With r2SCAN, we obtain for Ca2AgGeSi2 in Fmmm a reflectance (450 nm) of 48 %, a reflectance (550 nm) of 44 %, a reflectance (633 nm) of 41 % and a reflectance (650 nm) of 41 %.
Calculations on the (10-11) surface of Pd2Te3 in R-3c (8.6 Å film) with r2SCAN yield a work function of 4.95 eV.
With HSEsol, we obtain for ordered HfTe$_{0.5}$Se$_{1.5}$ in Cm, #8 a theoretical band gap of 0.43 eV.
With HSE06, we obtain for InNaRb$_2$Br$_6$ in I4/m, #87 a theoretical least direct gap of 3.51 eV, a theoretical band gap with spin-orbit coupling of 3.39 eV and a theoretical least direct gap with spin-orbit coupling of 3.39 eV.
Calculations on langbeinite-type Rb$_2$Ni$_2$S$_3$O$_{12}$ with r2SCAN+U yield a bulk modulus of 69 GPa.
Calculations on BeYF$_5$ in C2/c, #15 with HSE06 yield a theoretical least direct gap of 9.88 eV and a theoretical band gap with spin-orbit coupling of 9.84 eV.
Calculations on Cu$_2$Mg$_2$Cd in I4/mmm, #139 with MACE-MPA-0 (machine-learned potential) (remark: doubtful: the cell is unstable against strain in DFT) yield an elastic constant C11 of 23.64 GPa, an elastic constant C12 of 65.56 GPa, an elastic constant C13 of 42.94 GPa, an elastic constant C33 of 92.41 GPa and an elastic constant C44 of -13.18 GPa.
Calculations on AuPd3In2 in Amm2 (on the lattice of AuAg3In2) with r2SCAN yield a theoretical band gap of 0.00 eV.
With r2SCAN+U, we obtain for InNi$_3$Rb$_2$F$_{12}$ in R$\bar{3}$m, #166 a states at the Fermi level per eV per atom of its element (Ni 3d) of 0.067, a states at the Fermi level per eV per atom of its element (In 5s) of 0.00, a states at the Fermi level per eV per atom of its element (In 5p) of 0.00 and a states at the Fermi level per eV per atom of its element (F 2p) of 0.018.
Calculations on holes in Ca2(Se2O5)(SeO3) in P-1 with HSE06 with spin–orbit coupling (remark: The holes are so heavy that they may hop rather than move in bands, which the calculation assumes) yield a Seebeck coefficient at 900 K (doping 1e+18 per cm³) of 809 μV/K, a Seebeck coefficient at 900 K (doping 1e+19 per cm³) of 610 μV/K, a Seebeck coefficient at 900 K (doping 1e+20 per cm³) of 412 μV/K and a Seebeck coefficient at 900 K (doping 1e+21 per cm³) of 214 μV/K.
Calculations on Zn$_2$Pt$_4$Mg$_2$B in I4/mmm, #139 with PET-OMAD-S (machine-learned potential) yield a shear modulus (Hill average) of 30.24 GPa, a Young's modulus (Hill average) of 84.96 GPa, an elastic constant C11 of 245.3 GPa, an elastic constant C12 of 120.5 GPa, an elastic constant C13 of 109.5 GPa and an elastic constant C33 of 186.5 GPa.
Calculations on AuAg$_2$Sr$_5$ in I4/mcm, #140 with r2SCAN yield a shear modulus of 10.6 GPa, a Young's modulus of 28.0 GPa, a Poisson ratio of 0.33, a density of 5.09 g/cm³, a hydrostatic bulk modulus of 26.7 GPa and a universal anisotropy index of 0.15.